Crystal, Space group, System, Theory, Remark, Result
tetragonal PdCo2CrN, P4/mmm, "+2.4% strain along [001], no Poisson relaxation", PBEsol, doubtful: two programs disagree under PBEsol, DOS within ~0.2 eV of EF 1.168 states/eV per atom; spin polarisation near the Fermi level 5.43 %; highest spin magnetic moment among all atomic sites 1.871 μ_B; E_strain 8.131 meV/atom; axial stress under uniaxial loading (tensile positive) 9.846 GPa
tetragonal Ga3Ir4MgLa2, P-4m2, -, r2SCAN, -, elastic tensor component C11 192 GPa; elastic tensor component C12 82.2 GPa; elastic tensor component C13 115 GPa; elastic tensor component C33 181 GPa; elastic tensor component C44 32.7 GPa; elastic tensor component C66 44.0 GPa